formula	symmetry	case	method	result
AuCeBaTeSe2	Cmcm	-	r2SCAN+rVV10	field gradient Vzz (Se) 20.1 ×10²¹ V/m²; field gradient's asymmetry (Se) 0.08
ordered Cd0.6Zn0.4S0.8Te0.2	R3m	-	Stillinger-Weber (force field)	lowest optical phonon at the zone centre (negative if imaginary) 45.27 cm⁻¹
Cs4AtCl3	Cmmm	-	r2SCAN shifted to the HSE06 gap + SOC	refractive index at 589 nm (along a) 1.69; refractive index at 589 nm (along b) 1.68; refractive index at 589 nm (along c) 1.68
Na2SrP2S6·8H2O	C2/c	-	r2SCAN+rVV10 shifted to the HSE06 gap	refractive index at 589 nm (at 28° from c) 1.86; refractive index at 589 nm (at 54° from a) 1.91; refractive index at 589 nm (along b) 1.91
SnLa2Se(10-17) surface	R-3m	-	r2SCAN+rVV10	work function 3.58 eV
CeLa3Na4Se8	R-3m	-	r2SCAN+rVV10 shifted to the HSE06 gap	refractive index at long wavelengths 2.17; electronic permittivity 4.71; refractive index at 589 nm 2.25; birefringence at long wavelengths 0.103; birefringence at 589 nm 0.118; Abbe number 21
Sc2BaSi3O10	P2_1/m	La-for-Ba substitution (La_Ba)	r2SCAN with HSE06 band edges	transition level above valence band (+1/0) 5.54 eV; transition level below conduction band (+1/0) 1.30 eV; transition level above valence band (0/-1) 5.96 eV; transition level below conduction band (0/-1) 0.88 eV
Mg5Bi	Cmmm	-	r²SCAN	states at the Fermi level per eV per atom of its element (Bi 6s) 0.022; states at the Fermi level per eV per atom of its element (Bi 6p) 0.32